Calculated properties

formula	symmetry	system	theory	coherence fraction κC/(κP + κC) at 300 K from r2SCAN BTE calculations with one element's mass modified [%]	four-phonon contribution to the total scattering rate of heat-carrying phonons at 300 K with one element's mass modified (BTE, r2SCAN) [%]	Λ50 at 300 K (phonon BTE, r2SCAN, mass of one element changed) [nm]	BTE-calculated LTC along the a axis at 300 K using r2SCAN with one element assigned a different mass [W/(m K)]	r2SCAN lattice thermal conductivity κ_lat in the b direction at 300 K from the Boltzmann transport equation with one element's mass altered [W/(m K)]	phonon thermal conductivity in the c direction at 300 K from the BTE with r2SCAN force constants and one element assigned a different mass [W/(m K)]
Bi2O2ICl	Pmma	temperature: 300, mass of: Cl, mass: 126.9	Boltzmann equation in r2SCAN+rVV10, with Cl's mass set to 126.9	6.00	15.0	28.0	3.97	3.83	0.38